{"formula": "KZnP", "sg": "P6_3/mmc", "case": "(11-20) face, 10.1 Å thick layer", "xc": "HSE06", "surface electron affinity [eV]": 2.35}
{"formula": "Ba4Cu3TiO9", "sg": "Pm-3n", "xc": "r2SCAN", "bulk modulus K [GPa]": 131}
{"formula": "KTcP", "sg": "P4/nmm", "xc": "r²SCAN+rVV10", "principal EFG component Vzz at the K site [×10²¹ V/m²]": -0.87, "asymmetry parameter of the electric field gradient at K": 0.00, "unsigned quadrupole coupling constant (QCC) of K [MHz]": 1.27, "max. NQR freq. (K) [MHz]": 0.633, "principal EFG component Vzz at the Tc site [×10²¹ V/m²]": 8.24, "asymmetry parameter of the electric field gradient at Tc": 0.00}
{"formula": "Sc4GeAs3", "sg": "Pm-3m", "xc": "r2SCAN", "Sc-3d N(EF) per eV per Sc atom": 0.22, "Ge-4s N(EF) per eV per Ge atom": 0.005, "Ge-4p N(EF) per eV per Ge atom": 0.71, "As-4s N(EF) per eV per As atom": 0.002, "As-4p N(EF) per eV per As atom": 0.14}
{"formula": "ordered Mg0.5Hg0.5Se", "sg": "P1", "xc": "r²SCAN+rVV10", "Mg–Se nearest-neighbor distance [Å]": 2.55, "Hg–Se nearest-neighbor distance [Å]": 2.57}
{"formula": "Cr6GaAl", "sg": "Pm-3", "xc": "r2SCAN", "real permittivity ε′ at 633 nm": 10, "imaginary relative permittivity (2nk) at 633 nm": 19}
{"formula": "C12H32O22Yb2", "sg": "P-1", "xc": "r²SCAN+rVV10", "C44 [GPa]": 11.3, "C55 [GPa]": 19.8, "C66 [GPa]": 13.7, "C14 [GPa]": 1.5, "C15 [GPa]": 1.9, "C16 [GPa]": 5.5}
{"formula": "TeO2", "sg": "Fdd2", "case": "(010) surface, 13.2 Å film", "xc": "HSE06", "surface ionization potential [eV]": 6.76}
{"formula": "Ba4CmIr3O12", "sg": "C2/m", "xc": "r2SCAN", "highest spin moment in any atom-centred sphere [μ_B]": 6.10}
{"formula": "α-SnO", "sg": "P4/nmm", "case": "F on O's site next to Y on Sn's site", "xc": "HSE06", "remark": "F_O–Y_Sn(+2) has rearranged away from the named sites", "magnetic moment (q = +2) [μ_B]": 0}
{"formula": "Ac4AgO7", "sg": "C2/m", "xc": "r2SCAN", "reflectivity for light of wavelength 450 nm [%]": 12, "reflectivity for light of wavelength 550 nm [%]": 14, "reflectivity for light of wavelength 633 nm [%]": 12, "reflectivity for light of wavelength 650 nm [%]": 12}
{"formula": "CdHgZn2Se4", "sg": "P-42m", "xc": "HSE06", "theoretical band gap Eg [eV]": 1.29}
{"formula": "Y4CN", "sg": "Imma", "xc": "r2SCAN", "a-axis plasma energy [eV]": 2.5, "plasma frequency along the b axis [eV]": 2.6, "c-axis plasma frequency [eV]": 2.6}
{"formula": "FeNbTe3", "sg": "P2_1/m", "xc": "r²SCAN+rVV10", "square root of the a-axis mean-square displacement of Fe at 298 K [Å]": 0.105, "square root of the b-axis mean-square displacement of Fe at 298 K [Å]": 0.100, "root mean square atomic displacement (Fe, ∥ c, 298 K) [Å]": 0.094, "square root of the a-axis mean-square displacement of Nb at 298 K [Å]": 0.094, "square root of the b-axis mean-square displacement of Nb at 298 K [Å]": 0.083, "root mean square atomic displacement (Nb, ∥ c, 298 K) [Å]": 0.085}
{"formula": "ordered Li2ZrSe1.5S1.5", "sg": "Cm", "xc": "PBEsol", "volume [Å3/atom]": 20.5}
{"formula": "Sr3Ag2Al7", "sg": "R-3m", "xc": "r2SCAN", "reflectivity for light of wavelength 450 nm [%]": 58, "reflectivity for light of wavelength 550 nm [%]": 60, "reflectivity for light of wavelength 633 nm [%]": 61, "reflectivity for light of wavelength 650 nm [%]": 62}
{"formula": "CuFeCoSnGe", "sg": "Pmma", "case": "up-down-up-down spin configuration", "xc": "r2SCAN", "highest spin moment of any atom [μ_B]": 2.404}
{"formula": "Cs2Mg2W3O12", "sg": "P2_13", "xc": "r2SCAN", "average Bader volume of Cs [Å3]": 35.4, "average Bader volume of Mg [Å3]": 4.7, "average Bader volume of W [Å3]": 11.5, "average Bader volume of O [Å3]": 17.4}
{"formula": "MoNi2Si3", "sg": "Pmc2_1", "xc": "OFR2", "density of states within about 0.4 eV of the Fermi energy [states/eV per atom]": 0.263}
{"formula": "Au2SeS4", "sg": "P2_1/m", "xc": "r2SCAN", "volume [Å3/atom]": 25.3}
{"formula": "Na3PuO4(OH)2", "sg": "Fdd2", "xc": "r2SCAN", "effective mass of electrons [mₑ]": 45.00}
{"formula": "Ba2Pd4GaSn", "sg": "P-3m1", "xc": "r2SCAN", "resistivity × MFP, worst axis [×10⁻¹⁶ Ω m²]": 252}
{"formula": "AgGaSiTe4", "sg": "I-4", "case": "temperature: 300", "xc": "Boltzmann equation in r²SCAN+rVV10", "average lattice thermal conductivity at room temperature (r2SCAN+rVV10) [W/mK]": 2.51, "lattice thermal conductivity along the least conductive direction at room temperature (BTE, r2SCAN) [W/mK]": 2.30, "ratio of largest to smallest principal lattice thermal conductivity at room temperature from the phonon Boltzmann equation at the r²SCAN level": 1.27, "mean ratio of phonon line width to phonon frequency at room temperature (DFT-BTE, r2SCAN) [%]": 1.45, "ratio of coherence conductivity κc to total lattice thermal conductivity κL at room temperature (BTE with the r2SCAN functional) [%]": 1.99}
{"formula": "Pt2ZnIn2", "sg": "Immm", "xc": "r2SCAN", "L* (CIELAB colour)": 79, "a*": 2, "b* value": 9, "C* (CIELAB color)": 9}